Compound & Symmetry & Theory & Result \\
\hline
LaMg$_5$In$_7$ & Imm2, orthorhombic & DFT (r2SCAN) & elastic constant (C11) 65.9 GPa; elastic constant (C12) 37.0 GPa; elastic constant (C13) 29.1 GPa; elastic constant (C22) 61.3 GPa; elastic constant (C23) 37.1 GPa; elastic constant (C33) 96.5 GPa \\
Ag$_2$B$_2$SeS$_3$ & C2, monoclinic & DFT (r2SCAN) & elastic constant (C44) 25.9 GPa; elastic constant (C55) 25.9 GPa; elastic constant (C66) 32.0 GPa; elastic constant (C15) -10.6 GPa; elastic constant (C25) 2.2 GPa; elastic constant (C35) -3.4 GPa \\